First-principles data

- AuCoS2 (space group R-3m): SevenNet-l3i5 (machine-learned potential) minimum optical phonon frequency ω_min at the Γ point (imaginary modes negative) 77.70 cm^-1
- hexagonal Ge3Sc5 (space group #193): r2SCAN+rVV10 E_f -0.94 eV atom⁻¹
- Rh5Zn2GeB2 (space group P4/mbm): r2SCAN meta-GGA average Bader charge of Rh -0.38 e, average Bader charge of Zn 0.68 e, average Bader charge of Ge 0.38 e, average Bader charge of B 0.08 e
- tetragonal Br2Na4O (space group #139), conduction electrons: HSE06+SOC Seebeck coefficient (1e+18 cm⁻³ doping, 600 K) -444 μV K⁻¹, Seebeck coefficient (1e+19 cm⁻³ doping, 600 K) -250 μV K⁻¹, Seebeck coefficient (1e+20 cm⁻³ doping, 600 K) -91 μV K⁻¹